Computed values

- Ba3Fe2O6 in R-3: r2SCAN+U conventional cell volume (hexagonal axes, 99 atoms) 1827 Å³